Simulation summary

Within r2SCAN, AuGa2 in Fm-3m is found to have a cell volume of 227.1 Å³ and a number of formula units Z of 4. ordered Hf0.25Zr0.75Si in Pmmm was studied in PET-OMAD-S (machine-learned potential), where its unit cell volume (8 atoms) equals 139.0 Å³. LaAuAl3 in I4mm was studied in PBE, where its volume of the conventional unit cell equals 210.8 Å³ and its number of atoms in the cell equals 10. brownmillerite-type Ca2CoAlO5 was studied in r2SCAN+U, where its unit cell volume equals 419.4 Å³ and its number of atoms in the cell equals 36. Within PBE, NbO2I in Pnma is found to have a cell volume V (16 atoms) of 346.7 Å³. Within r2SCAN, gamma′-Fe3NiN is found to have a unit-cell volume of 53.72 Å³, a number of atoms in the cell of 5 and a volume per atom of 10.74 Å³. SrVO2 in R-3m was studied in HSEsol (remark: not the ground state), where its conventional cell volume (hexagonal axes, 12 atoms) equals 150.6 Å³ and its volume per atom equals 12.55 Å³. CaCdAsBr in P-6m2 was studied in MACE-MPA-0 (machine-learned potential), where its unit cell volume equals 124.7 Å³, its number of formula units Z equals 1 and its volume per atom equals 31.17 Å³. GaAlSe3 in Cm was studied in PBEsol, where its conventional cell volume equals 442.2 Å³ and its number of formula units Z equals 4. cesium heptafluorotungstate(VI) in R3 was studied in r2SCAN, where its cell volume (hexagonal axes, Z = 3) equals 452.8 Å³. Mo3Ti4N7 in C2/m was studied in PBEsol, where its unit cell volume (Z = 2) equals 267.3 Å³. BaNi3Si2 in C2/m was studied in r2SCAN, where its cell volume V (24 atoms) equals 417.6 Å³ and its volume per atom equals 17.40 Å³. Within PBEsol+D3(BJ), hawleyite (cadmium(II) sulfide) is found to have a unit cell volume (8 atoms) of 195.0 Å³. Ga4GeSb2Te in I-42m was studied in r2SCAN, where its unit cell volume (Z = 2) equals 442.9 Å³. sodium hexafluoroplumbate(IV) in R-3 was studied in r2SCAN+rVV10, where its unit cell volume (hexagonal axes, Z = 3) equals 389.3 Å³. Within SCAN, PtAg3 in Pm-3m is found to have a unit cell volume (4 atoms) of 65.72 Å³. Rb11Ag3O5 in R3m was studied in r2SCAN+rVV10, where its unit cell volume (hexagonal axes) equals 1481 Å³ and its number of atoms in the cell equals 57. ordered In0.75Ga0.25VO4 in C2 was studied in HSE06, where its unit cell volume equals 510.5 Å³ and its number of atoms in the cell equals 48. BaSrCrO4 in P21/m was studied in r2SCAN+rVV10, where its cell volume (Z = 2) equals 232.0 Å³. Within LDA, Al2In2NAsSb2 in Fmm2 is found to have a cell volume of 755.8 Å³, a number of atoms in the cell of 32 and a volume per atom of 23.62 Å³. Within PBEsol, Ga3PAsSb in Cmc21 is found to have a cell volume V (24 atoms) of 564.7 Å³. lanthanum(III) sulfide in Pnma was studied in r2SCAN0, where its conventional cell volume equals 503.2 Å³, its number of atoms in the cell equals 20 and its volume per atom equals 25.16 Å³. ordered Si0.5Ge0.5 in P21 was studied in PBEsol, where its cell volume V equals 228.2 Å³ and its number of atoms in the cell equals 12. Within r2SCAN, Zr2MoIn in Fm-3m is found to have a unit-cell volume (16 atoms) of 325.3 Å³.